First-principles data

Compound; Symmetry; Theory; Colour CIELAB (L*); Colour CIELAB (a*); Colour CIELAB (b*); Colour CIELAB (C*)
SrAu2ZnSi; I-4m2; r²SCAN; 83; -2; -6; 6
La₄Sn₂O; I4/mmm, tetragonal; r²SCAN; 71; -1; 1; 1
Sn4Te3S; R-3m; r2SCAN+rVV10; 87; 0.00; 0.00; 0.00
V5Si3N; P63/mcm; r²SCAN; 76; 1; 3; 3
CaMnCoP₂; I-4m2, tetragonal; r²SCAN; 72; 3; 8; 9
BaCuAs₂; Cmcm, orthorhombic; r²SCAN; 68; 5; 4; 6
Ba₂Ga₃Bi₂; C2/m, monoclinic; r2SCAN+rVV10; 75; 0.00; -1; 1
BaAg₂SnTe₄; I222, orthorhombic; r2SCAN+rVV10; 67; -6; 4; 7
PuBrCl; P3m1, trigonal; r2SCAN+rVV10; 43; 9; 8; 12
Y₆Pd₁₃Ga₄; Im-3m, cubic; r²SCAN; 75; 6; -1; 6
Zr2TaFe; P4mm; r²SCAN; 81; 1; 4; 4
MgNi4Si6; I-42m; r²SCAN; 72; 2; -6; 6
Ta₂BP; P6₃/mmc, hexagonal; r²SCAN; 74; 2; 1; 3
Nb4InC2Bi; P-6m2; r²SCAN; 77; 1; 1; 1
ZrCu₂P₂; Cmcm, orthorhombic; r²SCAN; 78; -1; 3; 3
ScZrZn₄; F-43m, cubic; r²SCAN; 79; 2; 14; 14